formula; space group; theory; remark; result
ordered Mg0.75Zn0.25O; #47; PBEsol+D3(BJ); -; calculated min. direct gap 3.517 eV
largely disordered LaRe on amorphous HfO2 with 2 O/nm² between them; -; r2SCAN with HSE06 band edges; "a learned potential made the glass; doubtful"; φ_Bp 4.633 eV
Hg3SeTe2; #119; r²SCAN; without LO-TO splitting; top zone-centre optical mode 147 1/cm
Mn5Ga; Cmmm; r²SCAN; -; "calculated density 6.51 g/cm^3; signed distance to the hull of all other phases (positive above) 16 meV atom⁻¹; cohesive energy per atom 3.26 eV per atom; total DOS at the Fermi energy 0.51 per eV per atom"